First-principles data

Formula & Symmetry & Case & Functional & Remark & Result \\
\hline
cubic perovskite CsCdF3 & - & positive charge carriers (holes) & HSE06 with spin–orbit coupling & - & highest power factor normalised by the relaxation time at 300 K 34 ×10¹⁰ W/(m K² s); highest power factor normalised by the relaxation time at 600 K 62 ×10¹⁰ W/(m K² s); highest power factor normalised by the relaxation time at 900 K 86 ×10¹⁰ W/(m K² s) \\
monoclinic Ba2Si3O8 & P2_1 & positive charge carriers (holes) & HSE06 with spin–orbit coupling & The holes are so heavy that they may hop rather than move in bands, which the calculation assumes & highest power factor normalised by the relaxation time at 300 K 1.1 ×10¹⁰ W/(m K² s); highest power factor normalised by the relaxation time at 600 K 1.1 ×10¹⁰ W/(m K² s); highest power factor normalised by the relaxation time at 900 K 1.1 ×10¹⁰ W/(m K² s) \\
tetragonal InTe & I4/mcm & holes & r2SCAN with spin–orbit coupling & The undoped crystal's own electrons and holes change the coefficient by 10 μV/K or more up to 10¹⁹ per cm³ at 300 K, up to 10²⁰ at 600 K and up to 10²⁰ at 900 K, and the second set's often at heavier doping and lower temperature too. Those values, of which some even have their sign reversed, hang on the overlap, and on giving electrons and holes the same relaxation time. r2SCAN can close a real gap. HSE06 gives these bands a gap of 0.15 eV & highest power factor normalised by the relaxation time at 300 K 2.4 ×10¹⁰ W/(m K² s); highest power factor normalised by the relaxation time at 600 K 5.7 ×10¹⁰ W/(m K² s); highest power factor normalised by the relaxation time at 900 K 9.1 ×10¹⁰ W/(m K² s) \\
orthorhombic CaLaCuSe2S & Cmcm & electrons in the conduction band & HSE06 with spin–orbit coupling & - & highest power factor normalised by the relaxation time at 300 K 4.1 ×10¹⁰ W/(m K² s); highest power factor normalised by the relaxation time at 600 K 11 ×10¹⁰ W/(m K² s); highest power factor normalised by the relaxation time at 900 K 20 ×10¹⁰ W/(m K² s) \\
4H-SnSe2 & P6_3mc & positive charge carriers (holes) & r2SCAN with spin–orbit coupling & The undoped crystal's own electrons and holes change the coefficient by 10 μV/K or more up to 10¹⁸ per cm³ at 600 K and up to 10¹⁹ at 900 K, and the second set's often at heavier doping and lower temperature too. Those values, of which some even have their sign reversed, hang on the gap, and on giving electrons and holes the same relaxation time. r2SCAN usually makes a gap too narrow. HSE06 gives these bands a gap of 1.03 eV & highest power factor normalised by the relaxation time at 300 K 14 ×10¹⁰ W/(m K² s); highest power factor normalised by the relaxation time at 900 K 58 ×10¹⁰ W/(m K² s) \\
orthorhombic ordered Ba0.5Ca0.5Al2O4 & Imm2 & electrons in the conduction band & r2SCAN with spin–orbit coupling & - & highest power factor normalised by the relaxation time at 300 K 2.7 ×10¹⁰ W/(m K² s); highest power factor normalised by the relaxation time at 600 K 7.4 ×10¹⁰ W/(m K² s); highest power factor normalised by the relaxation time at 900 K 13 ×10¹⁰ W/(m K² s) \\
hexagonal YMgIn & P-62m & positive charge carriers (holes) & HSE06 with spin–orbit coupling & - & highest power factor normalised by the relaxation time at 300 K 2.9 ×10¹⁰ W/(m K² s); highest power factor normalised by the relaxation time at 600 K 8.0 ×10¹⁰ W/(m K² s); highest power factor normalised by the relaxation time at 900 K 11 ×10¹⁰ W/(m K² s) \\
SrSiP2 & I-42d & holes & r2SCAN with spin–orbit coupling & - & highest power factor normalised by the relaxation time at 300 K 2.9 ×10¹⁰ W/(m K² s); highest power factor normalised by the relaxation time at 600 K 7.7 ×10¹⁰ W/(m K² s); highest power factor normalised by the relaxation time at 900 K 17 ×10¹⁰ W/(m K² s) \\
tetragonal Ag2MgSnS4 & P-42m & electrons in the conduction band & r2SCAN with spin–orbit coupling & The undoped crystal's own electrons and holes change the coefficient by 10 μV/K or more up to 10¹⁸ per cm³ at 900 K, and the second set's often at heavier doping and lower temperature too. Those values hang on the gap, and on giving electrons and holes the same relaxation time. r2SCAN usually makes a gap too narrow. HSE06 gives these bands a gap of 1.58 eV & highest power factor normalised by the relaxation time at 300 K 3.2 ×10¹⁰ W/(m K² s); highest power factor normalised by the relaxation time at 600 K 10 ×10¹⁰ W/(m K² s); highest power factor normalised by the relaxation time at 900 K 19 ×10¹⁰ W/(m K² s) \\
LaCuTeS & P21/c & holes & HSE06 with spin–orbit coupling & - & highest power factor normalised by the relaxation time at 300 K 4.2 ×10¹⁰ W/(m K² s); highest power factor normalised by the relaxation time at 600 K 14 ×10¹⁰ W/(m K² s); highest power factor normalised by the relaxation time at 900 K 24 ×10¹⁰ W/(m K² s) \\
Rb2PbCr2O8 & R-3m & electrons & HSE06 with spin–orbit coupling & - & highest power factor normalised by the relaxation time at 300 K 7.8 ×10¹⁰ W/(m K² s); highest power factor normalised by the relaxation time at 600 K 15 ×10¹⁰ W/(m K² s); highest power factor normalised by the relaxation time at 900 K 21 ×10¹⁰ W/(m K² s) \\
triclinic Ca5Ge3O11 & P-1 & positive charge carriers (holes) & HSE06 with spin–orbit coupling & - & highest power factor normalised by the relaxation time at 300 K 5.6 ×10¹⁰ W/(m K² s); highest power factor normalised by the relaxation time at 600 K 6.6 ×10¹⁰ W/(m K² s); highest power factor normalised by the relaxation time at 900 K 7.8 ×10¹⁰ W/(m K² s) \\